Calculations on AuC2N3 in Cmcm with HSE06+D3 yield a calculated Eg (direct) of 3.817 eV.
With GW (G0W0@r2SCAN), we obtain for beta-chromium arsenate a calculated energy gap of 3.65 eV.
With r2SCAN with spin–orbit coupling, we obtain for Ge5SeS4 in C2/m (remark: The undoped crystal's own electrons and holes change the coefficient by 10 μV/K or more up to 10¹⁸ per cm³ at 300 K, up to 10¹⁹ at 600 K and up to 10¹⁹ at 900 K, and the second set's often at heavier doping and lower temperature too. Those values hang on the gap, and on giving electrons and holes the same relaxation time. r2SCAN usually makes a gap too narrow. HSE06 gives these bands a gap of 0.14 eV) an undoped Seebeck coefficient α at 300 K (scattering rate ∝ DOS) of 115 uV/K, an undoped Seebeck coefficient α at 600 K (scattering rate ∝ DOS) of 87 uV/K and an undoped Seebeck coefficient α at 900 K (scattering rate ∝ DOS) of 72 uV/K.
With r²SCAN, we obtain for 2-manganese tetraphosphide in P-1 a ΔEf of -0.34 eV/atom.
Calculations on La4ScSbSe2 in P2/m (on the lattice of La4BiSbSe2) with SevenNet-l3i5 (machine-learned potential) yield a Hill-averaged shear modulus GH of 15.28 GPa, a Young's modulus E in the Hill approximation of 40.71 GPa, a Hill-averaged Poisson ratio of 0.333, a polycrystalline longitudinal sound velocity of 3.273 km s⁻¹, a speed of sound (shear waves, polycrystal) of 1.640 km s⁻¹ and an elastic-constant Debye temperature TD of 172.2 K.
Calculations on a monoclinic barium orthotitanate(010) slab with r²SCAN yield a surface formation energy of 0.67 J/m2.
Calculations on Ti6Ba2O11N2 in C2/m with r²SCAN yield a barium 5p occupation number per atom of 5.9, a band center ε_5p − E_VBM of occupied Ba states of -11.37 eV, a titanium 3d occupation number per atom of 2.0, a band center ε_3d − E_VBM of occupied Ti states of -3.75 eV, an oxygen 2p occupation number per atom of 5.0 and a band center ε_2p − E_VBM of occupied O states of -3.25 eV.
Calculations on NbHf3C2As2 in P3m1 with r²SCAN yield a ΔEf of -1.02 eV/atom.